formula; symmetry; case; theory; remark; result
rhombohedral NP3Sr6; R-3; valence-band holes; r²SCAN with spin–orbit coupling; "The undoped crystal's own electrons and holes change the coefficient by 10 μV/K or more up to 10¹⁸ per cm³ at 900 K, and the second set's often at heavier doping and lower temperature too. Those values hang on the gap, and on giving electrons and holes the same relaxation time. r2SCAN usually makes a gap too narrow; The holes are so heavy that they may hop rather than move in bands, which the calculation assumes"; "Seebeck coefficient at 900 K (doping 1e+19 per cm³) 559 μV/K; Seebeck coefficient at 900 K (doping 1e+20 per cm³) 372 μV/K; Seebeck coefficient at 900 K (doping 1e+21 per cm³) 176 μV/K"
monoclinic AgBO2; C2/c; -; r²SCAN+rVV10; -; "field gradient Vzz (O) -6.80 ×10²¹ V/m²; field gradient's asymmetry (O) 0.08; quadrupole coupling size (O) 4.21 MHz; highest NQR line (O) 1.26 MHz"
tetragonal CrGaMoO6; P42nm; -; r²SCAN+U and HSE06; -; "strongest infrared line 552 cm-1; strongest infrared line's intensity 2637 km/mol; total infrared intensity 13714 km/mol; highest polar longitudinal frequency 811 cm-1"
cubic NiO3Pb; Fd-3m; -; r2SCAN meta-GGA; the magnetic order is undecided; net moment 0.2 μB per atom
trigonal CaCl6LaNa; P-31c; -; r²SCAN+rVV10; -; "mean Bader basin volume (Na) 9.8 Å³; mean Bader basin volume (Ca) 13.0 Å³; mean Bader basin volume (La) 20.9 Å³; mean Bader basin volume (Cl) 35.2 Å³"
tetragonal Co3Ni2Pd3Pt2; P4mm; -; r2SCAN meta-GGA; -; calculated band gap 0.0 eV
tetragonal CCo2InRu; P4/mmm; 99Ru Mössbauer spectrum; r2SCAN meta-GGA; -; "isomer shift against Ru metal (Ru) -0.49 mm/s; quadrupole coupling (Ru) -0.54 mm/s; field gradient Vzz (Ru) -6.96 ×10²¹ V/m²; field gradient's asymmetry (Ru) 0.00"
monoclinic Fe2O12Pb3Te2; Cc; ion: Cu, by: interstitial, directions: 1; a learned potential (on structures that it relaxed and DFT didn't); -; migration barrier for interstitial Cu along the easiest path, by a learned potential 0.833 eV